First-principles data

BiWO4 in Cmcm by r²SCAN+rVV10 -> unit-cell volume (Z = 4) 323.3 Å³
NbGe in #198 by r²SCAN -> unit-cell volume 135.5 Å³, number of formula units Z 4
NbMnAuSnSi in #8 by r²SCAN -> unit-cell volume (160 atoms) 3019 Å³
Sc4GeBiSe2 in #10 by r²SCAN -> unit-cell volume (Z = 1) 178.7 Å³
Y2NiIr3Ge4 in #115 by r²SCAN -> unit-cell volume (Z = 1) 174.4 Å³, volume per atom 17.44 Å³
rock-salt MnO in Fm-3m by HSEsol -> unit-cell volume 84.32 Å³, number of atoms in the cell 8, volume per atom 10.54 Å³
RaB6 in #221 by r²SCAN -> unit-cell volume (7 atoms) 80.64 Å³, volume per atom 11.52 Å³
Y6MoO12 in #148 by PBEsol -> unit-cell volume (hexagonal axes) 754.2 Å³, number of atoms in the cell 57
GaInAsSb in R3m by PBEsol -> unit-cell volume (hexagonal axes, 12 atoms) 340.4 Å³
InAuO in Cmme by r²SCAN -> unit-cell volume (Z = 4) 243.9 Å³
HoFe3C2 in #191 by PET-OMat-S (machine-learned potential) -> unit-cell volume 61.34 Å³, number of atoms in the cell 6, volume per atom 10.22 Å³
Sr3CaPo4 in #65 by r²SCAN+rVV10 -> unit-cell volume 611.4 Å³, number of formula units Z 2
BaCoPtGe2 in #119 by PBEsol -> unit-cell volume 201.7 Å³, number of atoms in the cell 10
AlCoF6 in R-3 by r²SCAN -> unit-cell volume (hexagonal axes) 267.4 Å³, number of atoms in the cell 24, volume per atom 11.14 Å³
W4SeS7 in Cm by r²SCAN+D3(BJ) -> unit-cell volume 439.1 Å³, number of formula units Z 2, volume per atom 18.29 Å³
Ti2NiAl3 in P3m1 by PBEsol -> unit-cell volume (6 atoms) 90.73 Å³
MgHf3C2N2 in #166 by r²SCAN -> unit-cell volume (hexagonal axes, Z = 3) 285.1 Å³
magnesium niobate in #60 by PBEsol -> unit-cell volume 406.8 Å³, number of formula units Z 4
SrPbSe2 in #123 by PBEsol -> unit-cell volume (4 atoms) 116.2 Å³, volume per atom 29.04 Å³
Sr2ScNbO6 in #123 by PBE -> unit-cell volume 137.1 Å³, number of formula units Z 1
Si3Sn in #115 by r²SCAN -> unit-cell volume 93.72 Å³, number of formula units Z 1, volume per atom 23.43 Å³
RbScSbH in #156 by SevenNet-0+D3(BJ) (machine-learned potential) -> unit-cell volume (4 atoms) 118.9 Å³
luzonite Ga3AlAs4 in P-43m by HSE06 -> unit-cell volume 183.5 Å³, number of formula units Z 1
perovskite-type TbRh3B by r²SCAN -> unit-cell volume (Z = 1) 72.80 Å³